{"formula": "LiAuRe2O8", "sg": "I-4", "xc": "GGA-PBEsol", "unit cell volume [Å³]": 315.7, "number of formula units Z": 2}
{"formula": "monoclinic RbCl4F", "sg": "No. 15", "xc": "r2SCAN+rVV10", "conventional cell volume [Å³]": 631.4, "number of atoms in the cell": 24, "volume per atom [Å³]": 26.31}
{"formula": "trigonal LiYS2", "sg": "No. 164", "xc": "r2SCAN+rVV10", "volume of the unit cell (4 atoms) [Å³]": 81.96}
{"formula": "hexagonal MgTiNbN3", "sg": "No. 186", "xc": "r²SCAN", "unit cell volume (12 atoms) [Å³]": 120.1, "volume per atom [Å³]": 10.01}